compound; space group; case; method; result
Mo2CoRu; I4/mmm; -; r2SCAN + spin-orbit coupling; "magnetic anisotropy constant 0.073 MJ/m³; magnetic anisotropy energy 0.025 meV per magnetic atom"
NbCoIr; P63/mmc; -; r2SCAN + spin-orbit coupling; "orbital moments (spins along c, Co) 0.004 μB; orbital moments (spins along a, Co) 0.043 μB"
MgZnSnO4; Imma, No. 74; electron carriers; HSE06 + spin-orbit coupling; "highest power factor over relaxation time (300 K) 2.2 ×10¹⁰ W/(m K² s); highest power factor over relaxation time (600 K) 6.2 ×10¹⁰ W/(m K² s); highest power factor over relaxation time (900 K) 11 ×10¹⁰ W/(m K² s)"
quartz-type GeO2; -; defect pair of substitutional F on the O site and substitutional Y on the Ge site; PBE0; "transition level above valence band (+1/0) 1.63 eV; transition level above valence band (0/-2) 5.52 eV"